DFT results

Calculations on C30H18F12N6P2RhS6 (space group C2/m) with r²SCAN+rVV10 yield a spontaneous magnetization of 0.014 T.

With r²SCAN, we obtain for K2HOCl (space group #11) (remark: without LO-TO splitting) an ω_max(Γ) of 3776 1/cm.

With r²SCAN, we obtain for enargite-type copper thiophosphate a density of 4.24 g cm⁻³, a formation energy with respect to competing phases of -64 meV/atom and a cohesion energy of 3.73 eV atom⁻¹.

Calculations on LaCuHf2N4 (space group #63) (calculated at 300 K) with r²SCAN yield a κ_ph of 5.3 W/(m K), a lattice thermal conductivity without isotope scattering of 5.3 W/(m K), a κ_L at 100 nm grain size of 3.8 W/(m K), a lattice heat diffusivity of 2.0 mm²/s, a ρc_v of 2.64 MJ/(m³ K) and a heat-capacity-weighted phonon–phonon linewidth in per cent of frequency of 2.5.

With r²SCAN, we obtain for CaMgGa4 (space group #187) a Ga–Ga nearest-neighbor distance of 2.60 Å, a nearest-neighbour bond length d(Mg–Ga) of 2.87 Å and a nearest-neighbour bond length d(Ca–Ga) of 2.95 Å.

With HSE, we obtain for Cs3PdO2 (space group P42/mnm) a theoretical band-gap energy of 1.51 eV.

With r²SCAN+rVV10, we obtain for Er6IrI10 (space group P-1) a single-crystal elastic constant C11 of 48.6 GPa, a single-crystal elastic constant C12 of 10.4 GPa, a single-crystal elastic constant C13 of 11.0 GPa, a single-crystal elastic constant C22 of 48.3 GPa, a single-crystal elastic constant C23 of 12.9 GPa and a single-crystal elastic constant C33 of 44.0 GPa.

With DD-RSH-CAM+SOC, we obtain for ordered Sn0.5Ge0.5S0.5Se0.5 (space group #31) a theoretical band-gap energy of 1.25 eV.

With r²SCAN, we obtain for Sr2TmReO6 (space group #225) a 400–700 nm absorption cross section per volume of a sphere in water in the small-particle limit of 0.15 μm²/μm³ and a 700–1350 nm absorption cross section per volume of a sphere in water in the small-particle limit of 2.0 μm²/μm³.

With MACE-MPA-0 (machine-learned potential), we obtain for NbAuAl (space group P-6m2) a lowest zone-centre optic mode frequency (negative when imaginary) of 86.82 1/cm.

With mBEEF, we obtain for MgBeSi2As4 (space group #82) a theoretical direct gap E_g,dir of 1.691 eV.

Calculations on Rh2Si on Si(001) with r²SCAN with HSE06 band edges yield an electron Schottky barrier of 0.620 eV and a hole Schottky barrier of 0.499 eV.

In experiments on AgF (Fm-3m), the zone-centre LO phonon is 9.6 THz (NaCl structure). With rVV10, we obtain for rock salt silver fluoride (remark: the same as without the splitting, since it is a metal in rVV10) a top Γ-point phonon frequency ν_max with the long-range dipole-dipole (LO-TO) correction of 187 1/cm.

With r²SCAN+U, we obtain for La2CrSbO7 (space group #74) a single-crystal elastic constant C44 of 97.2 GPa, a single-crystal elastic constant C55 of 99.4 GPa and a single-crystal elastic constant C66 of 78.4 GPa.

Calculations on Tl2SbCl5 (space group #5) with r²SCAN+rVV10 yield a nearest-neighbour bond length d(Sb–Cl) of 2.43 Å and a nearest-neighbour bond length d(Tl–Cl) of 3.05 Å.

With r²SCAN+rVV10, we obtain for Rb3Na2TlBi2 (space group #156) a CBM effective mass of 0.57 m_0.